Q: What does PBEsol give for CaYCd₂ (space group No. 225)?
A: The DOS within ~0.2 eV of E_F is 0.614 states/eV per atom, the mean Fermi velocity ⟨v_F⟩ is 5.297 10⁵ m/s, the Drude ħω_p (rms average over x, y and z) is 4.762 eV and the orientation-averaged ρλ product is 12.80 10⁻¹⁶ Ω m².

Task: estimate the r²SCAN+rVV10 result for BaCuScTe₂Se (space group No. 63).
Answer: computed smallest direct gap including spin–orbit coupling (SOC) 0.76 eV

Task: estimate the r²SCAN result for Sc₁₁Ni₄Al₉ (space group No. 65).
Answer: enthalpy of formation -0.6 eV per atom

Task: estimate the r²SCAN+rVV10 with HSE06 band edges result for Cl on O's site in O1-NiO2 (space group P-3m1).
Answer: ε(+1/0) − E_v 1.67 eV, E_c − ε(+1/0) 0.81 eV and ε(0/-1) − E_v 2.10 eV

Task: estimate the r²SCAN+U result for MnSnWO6 (space group P-31c).
Answer: energy above hull (E_hull) 155 meV per atom and ρ 6.91 g/cc

Task: estimate the r²SCAN+rVV10 with HSE06 band edges result for Pm-3m RbMnF3(111) on I41/amd LuVO4(110).
Answer: valence band offset E_v(RbMnF₃) − E_v(LuVO₄) 1.75 eV and conduction band offset E_c(RbMnF₃) − E_c(LuVO₄) 2.81 eV

Task: estimate the r²SCAN+rVV10 result for Sr₂As (space group No. 139).
Answer: Sr–As nearest-neighbor distance 3.12 angstrom

Q: What does r²SCAN give for Al₃GaSi₂O₁₀ (space group No. 34)?
A: The enthalpy of formation is -3.0 eV per atom.

Q: What does r²SCAN+rVV10 with HSE06 band edges give for ScNiSb (110)/La₂Hf₂O₇ (110)?
A: The valence band offset E_v(ScNiSb) − E_v(La₂Hf₂O₇) is 3.94 eV and the conduction band offset E_c(ScNiSb) − E_c(La₂Hf₂O₇) is -1.61 eV.

Task: estimate the r²SCAN with spin–orbit coupling result for Ta2MnFe (space group Fm-3m).
Answer: Fe orbital moment for magnetization along the c axis 0.038 μB, local orbital moment on Mn for spin quantisation along the a axis -0.004 μB and local orbital moment on Fe for spin quantisation along the a axis 0.038 μB

Q: What does PBEsol with spin–orbit coupling give for rock-salt thorium monocarbide?
A: The resistivity ρ at 300 K is 65 micro-ohm cm.
Measurements on it find a resistivity of 25 μΩ cm (NaCl type, 298 K).

Task: estimate the rVV10 result for oxygen difluoride (space group No. 141) (under 2 GPa pressure).
Answer: wavenumber of the lowest-lying optical phonon at the Brillouin zone centre (negative if imaginary) 31.09 cm⁻¹

Q: What does HSE06 give for C₈H₁₁NO₂S (space group No. 2)?
A: The computed band gap is 5.0 eV.

Task: estimate the LDA result for the (110) surface plane of TiRh₂Al₃ (space group No. 123) (slab thickness = 8.3 Å).
Answer: DOS within ~0.2 eV of E_F 0.672 states/eV per atom

Q: What does HSE12s give for the (10-10) surface plane of BaGdO₃ (space group No. 167) (slab thickness = 5.3 Å) (remark: doubtful: this k-mesh is coarse for a metal)?
A: The surface IP is 5.3 eV.

Q: What does r²SCAN with spin–orbit coupling give for Ti₂CoIrAs₂ (space group No. 6)?
A: The r2SCAN+SOC band gap is 0.96 eV.